Computed values

At the r²SCAN level, Ca8N4S [F-43m, No. 216] (remark: signs depend on the cell's orientation) shows a piezoelectric modulus e14 of -0.47 C m⁻².